Simulation summary

According to rev-vdW-DF2, TiMo₂S₄Te₂ in P3m1, #156 has a conventional cell volume (Z = 1) of 189.7 Å³ and a volume per atom of 21.08 Å³. At the hybrid DFT (HSE06) level, La₈Se₁₁S in Pm, #6 shows a cell volume V (20 atoms) of 557.1 Å³. At the DFT (r2SCAN) level, Ba₂Pd₂Ga in C2/c, #15 shows a volume of the unit cell of 530.6 Å³ and a number of formula units Z of 4. At the optB86b-vdW level, Ru₁₁TcO₄₇Br in P1, #1 shows a unit cell volume (60 atoms) of 966.6 Å³. At the DFT (r2SCAN) level, V2Co2Ni5 in P-1 shows a unit cell volume (Z = 1) of 98.91 Å³. According to DFT (r2SCAN), Ti₄C₃N in R3̄m, #166 has a conventional cell volume (hexagonal axes) of 239.3 Å³ and a number of atoms in the cell of 24. At the PET-MAD-S 1.6 (machine-learned potential) level, K2NaAlF6 in Fm-3m shows a cell volume V of 527.7 Å³, a number of atoms in the cell of 40 and a volume per atom of 13.19 Å³. According to DFT-PBE, Al6AsP2Sb3 in Cm has a cell volume of 617.2 Å³ and a number of atoms in the cell of 24. According to r2SCAN+rVV10, lithium hexahydroxoplatinate(IV) in P3̄1m, #162 has a volume of the conventional unit cell (Z = 1) of 109.2 Å³. At the MACE-MPA-0 (machine-learned potential) level, Cs₂SrV₄O₁₂ in P4/mmm, #123 shows a conventional cell volume (19 atoms) of 374.1 Å³. According to DFT (LDA), Pt₂CuAl₄ in I4/mmm, #139 has a cell volume V of 204.9 Å³ and a number of formula units Z of 2. According to rev-vdW-DF2, Ga₂ScB₃N₆ in P6̄2m, #189 (remark: doubtful: it relaxed to a cell whose proportions differ from the given one's by over 8%) has a conventional cell volume (12 atoms) of 159.8 Å³. At the rigid-ion Morse (force field) level, SnGe₂SiO₈ in Pmmm, #47 shows a cell volume of 116.9 Å³, a number of formula units Z of 1 and a volume per atom of 9.744 Å³. At the DFT (r2SCAN) level, ScInGa₂S₆ in P3̄m1, #164 shows a unit-cell volume (10 atoms) of 209.2 Å³. At the DFT (r2SCAN) level, Ti₂As₃Se in P4mm, #99 shows a volume of the unit cell of 104.1 Å³, a number of atoms in the cell of 6 and a volume per atom of 17.35 Å³. According to DFT (r2SCAN), TaSn in P2₁3, #198 has a cell volume (Z = 4) of 159.1 Å³. According to DFT-PBEsol, TaNbC2 in C2/m has a unit cell volume of 206.5 Å³, a number of formula units Z of 4 and a volume per atom of 12.91 Å³. At the DFT-PBEsol level, Fe2Zn2OS3 in C222 shows a volume of the unit cell (16 atoms) of 250.7 Å³. According to DFT-PBE, Cu₅Al in C2/m, #12 has a unit cell volume (12 atoms) of 149.3 Å³. According to r2SCAN+rVV10, CdZn4Te5 in I-4 has a cell volume V of 585.8 Å³, a number of formula units Z of 2 and a volume per atom of 29.29 Å³. At the DFT-PBE level, nickel trialuminide in Cmmm, #65 shows a cell volume of 114.0 Å³, a number of atoms in the cell of 8 and a volume per atom of 14.25 Å³. According to r2SCAN+rVV10, Ta₈Pb in I4/mmm, #139 has a unit cell volume (18 atoms) of 333.1 Å³. According to DFT (r2SCAN), Li₃NbSe₂Te₂ in Cmm2, #35 has a cell volume V (Z = 2) of 535.0 Å³ and a volume per atom of 33.44 Å³. At the DFT (r2SCAN) level, La₂MnPt₄Ge₃ in P4̄m2, #115 shows a volume of the conventional unit cell (10 atoms) of 195.2 Å³ and a volume per atom of 19.52 Å³. At the rev-vdW-DF2 level, Sn3C2Ge in Imm2 shows a volume of the conventional unit cell of 239.1 Å³ and a number of atoms in the cell of 12. At the DFT (r2SCAN) level, BiMgNbO6 in P-421m shows a unit-cell volume of 218.0 Å³ and a number of atoms in the cell of 18. At the DFT (r2SCAN) level, ScH₂I in P2₁/m, #11 shows a unit cell volume of 157.8 Å³ and a number of formula units Z of 2. According to DFT (r2SCAN), LaAu2Cd8In in I41/amd has a volume of the conventional unit cell (Z = 4) of 1049 Å³ and a volume per atom of 21.86 Å³. According to DFT-PBEsol, AlB2-type plutonium diboride (remark: not the ground state) has a volume of the conventional unit cell of 33.06 Å³, a number of formula units Z of 1 and a volume per atom of 11.02 Å³. According to DFT-PBEsol, YTi₂Ru₃ in P4/mmm, #123 has a unit cell volume of 93.81 Å³ and a number of atoms in the cell of 6. According to PET-MAD-S 1.6 (machine-learned potential), silver bromide in P4₂/mnm, #136 (remark: doubtful: it relaxed to a cell whose proportions differ from the given one's by over 8%) has a unit-cell volume of 241.6 Å³ and a number of atoms in the cell of 8. According to Stillinger-Weber (force field), Hg₄S₃Se in Cm, #8 has a unit cell volume (16 atoms) of 413.3 Å³.